r²SCAN run on PdIr2O6 (P321) finished: electron mass (in the ab plane) = 3.2 m_e, electron mass (along c) = 4.5 m_e
r²SCAN run on Ca4Ti3O10 (I4/mmm) finished: hole mass (harmonic mean over directions) = 1.297 m_e
RPA@r2SCAN run on ZnIrVMg (F4̄3m, cubic) finished: formation energy = -0.28 eV per atom
B3LYP+SOC run on ZnIn2SiP4 (I-42m) finished: lowest optical phonon at the zone centre (negative if imaginary) = 90.14 cm⁻¹
r²SCAN run on ScLa₂ (P6̄2m, hexagonal) finished: formation energy = 0.07 eV per atom
r²SCAN run on Ni₉TiSc₂ (P4/mmm, tetragonal) finished: colour CIELAB (L*) = 84, colour CIELAB (a*) = 2, colour CIELAB (b*) = 3, colour CIELAB (C*) = 3
r²SCAN run on Bi-doped Y₃Si₅(0001)/Si(111) interface (Bi on Si site), 1.3×10¹⁴ per cm² (remark: the Fermi level reaches a band edge; a lone dopant may differ; an idealized interface; this method failed its lab check) finished: shift of the electron barrier (doped less clean) = -0.07 eV
r2SCAN+rVV10 with HSE06 band edges run on tetragonal SnO₂ (110) covered by cubic LiBr (110) finished: valence offset (film less substrate) = 0.784 eV, conduction offset (film less substrate) = 4.06 eV
HSE run on Zn₄Pt₂Rh (I4/mmm, tetragonal), neutral vacancy on the rhodium sublattice, 28-atom cell, from the pure elements (remark: doubtful: it includes the strain energy of another functional's geometry) finished: formation energy = 2.28 eV
optB88-vdW run on Sn₃S₃Se₂Te (R3, rhombohedral) finished: electron effective mass = 0.28 electron masses
HSE run on Al₃Cu₂Co (P3m1, trigonal), (112̄0) surface plane, 5.4 Å film finished: density of states within about 0.2 eV of the Fermi level = 0.244 states/eV per atom, spin polarisation near the Fermi level = 14.95 %, largest spin moment on one atom = 1.827 μB
r2SCAN+U run on CeRbBr₃ (Pnma, orthorhombic) finished: volume = 34.7 Å³ per atom